OsLa3O7 (Cmcm, #63); r2SCAN shifted to the HSE06 gap; RI (long-wavelength limit): 2.23; optical dielectric constant: 4.97; index of refraction n for 589 nm light: 2.37; birefringence in the long-wavelength limit: 0.126; birefringence Δn at 589 nm: 0.263; energy at which direct absorption first reaches 1 per micrometre: 2.57 eV
WCr2MnO8 (Cmmm, #65); r2SCAN+U shifted to the HSE06 gap; RI (long-wavelength limit): 2.60; optical dielectric constant: 6.73; index of refraction n for 589 nm light: 3.18; birefringence in the long-wavelength limit: 0.312; birefringence Δn at 589 nm: 0.677; energy at which direct absorption first reaches 1 per micrometre: 2.01 eV
NpCsF8 (P4/nmm, #129); r2SCAN shifted to the HSE06 gap + SOC; RI (long-wavelength limit): 1.82; optical dielectric constant: 3.29; index of refraction n for 589 nm light: 1.93; birefringence in the long-wavelength limit: 0.014; birefringence Δn at 589 nm: 0.014; Vd: 6.3
Cr4AlLiS8 (F-43m, #216); r2SCAN shifted to the HSE06 gap; RI (long-wavelength limit): 2.66; optical dielectric constant: 7.05; index of refraction n for 589 nm light: 2.89; energy at which direct absorption first reaches 1 per micrometre: 2.86 eV; computed absorption threshold measured from the band-gap energy: 0.28 eV; energy at which direct absorption first reaches 10 per micrometre: 3.03 eV
BiLaK2Te4 (P2/m, #10); r2SCAN shifted to the HSE06 gap + SOC; RI (long-wavelength limit): 2.93; optical dielectric constant: 8.56; index of refraction n for 589 nm light: 3.96; birefringence in the long-wavelength limit: 0.379; birefringence Δn at 589 nm: 1.231; energy at which direct absorption first reaches 1 per micrometre: 1.68 eV
Ni2SrF6 (P-31m, #162); r2SCAN+U shifted to the HSE06 gap; RI (long-wavelength limit): 1.48; optical dielectric constant: 2.19; index of refraction n for 589 nm light: 1.49; birefringence in the long-wavelength limit: 0.008; birefringence Δn at 589 nm: 0.008; Vd: 81
Cs3Rb2AtO6 (C2/m); r2SCAN shifted to the HSE06 gap; RI (long-wavelength limit): 1.81; optical dielectric constant: 3.29; index of refraction n for 589 nm light: 1.87; birefringence in the long-wavelength limit: 0.031; birefringence Δn at 589 nm: 0.043; energy at which direct absorption first reaches 1 per micrometre: 3.00 eV
AlCeH6 (R-3m, #166); r2SCAN shifted to the HSE06 gap; RI (long-wavelength limit): 2.12; optical dielectric constant: 4.49; index of refraction n for 589 nm light: 2.18; birefringence in the long-wavelength limit: 0.028; birefringence Δn at 589 nm: 0.027; Vd: 25
Zr4Li3F19 (P-1, #2); r2SCAN shifted to the HSE06 gap; RI (long-wavelength limit): 1.49; optical dielectric constant: 2.23; index of refraction n for 589 nm light: 1.50; birefringence in the long-wavelength limit: 0.024; birefringence Δn at 589 nm: 0.025; Vd: 77
GdS2H2Br (P2_1/m, #11); r2SCAN+rVV10 shifted to the HSE06 gap; RI (long-wavelength limit): 2.11; optical dielectric constant: 4.46; index of refraction n for 589 nm light: 2.19; birefringence in the long-wavelength limit: 0.060; birefringence Δn at 589 nm: 0.074; Vd: 20
Re2Sm3O9 (P-1, #2); r2SCAN shifted to the HSE06 gap; RI (long-wavelength limit): 2.52; optical dielectric constant: 6.36; index of refraction n for 589 nm light: 2.57; birefringence in the long-wavelength limit: 0.252; birefringence Δn at 589 nm: 0.624; energy at which direct absorption first reaches 1 per micrometre: 1.27 eV
Cs2LiScBi2 (Ibam); r2SCAN+rVV10 shifted to the HSE06 gap; RI (long-wavelength limit): 2.71; optical dielectric constant: 7.34; index of refraction n for 589 nm light: 3.34; birefringence in the long-wavelength limit: 0.266; birefringence Δn at 589 nm: 0.312; energy at which direct absorption first reaches 1 per micrometre: 1.74 eV
PtKRbSe2 (Imm2, #44); r2SCAN+rVV10 shifted to the HSE06 gap; RI (long-wavelength limit): 2.36; optical dielectric constant: 5.58; index of refraction n for 589 nm light: 2.56; birefringence in the long-wavelength limit: 0.658; birefringence Δn at 589 nm: 0.871; energy at which direct absorption first reaches 1 per micrometre: 2.74 eV
NpCa2LiO6 (R3, #146); r2SCAN shifted to the HSE06 gap + SOC; RI (long-wavelength limit): 2.01; optical dielectric constant: 4.04; index of refraction n for 589 nm light: 2.08; birefringence in the long-wavelength limit: 0.040; birefringence Δn at 589 nm: 0.047; Vd: 17
TlFr4Br5 (I4, #79); r2SCAN shifted to the HSE06 gap + SOC; RI (long-wavelength limit): 1.75; optical dielectric constant: 3.06; index of refraction n for 589 nm light: 1.79; birefringence in the long-wavelength limit: 0.003; birefringence Δn at 589 nm: 0.002; Vd: 24
Na4CuO3 (Cc); r2SCAN shifted to the HSE06 gap; RI (long-wavelength limit): 1.71; optical dielectric constant: 2.92; index of refraction n for 589 nm light: 1.77; birefringence in the long-wavelength limit: 0.159; birefringence Δn at 589 nm: 0.216; Vd: 12